DFT results

MgSnBr₆ (P312, trigonal) | PBEsol | cell volume 220.3 Å³ | number of atoms in the cell 8
KUN₂ (R-3m, rhombohedral) | r2SCAN | cell volume (hexagonal axes, 12 atoms) 208.1 Å³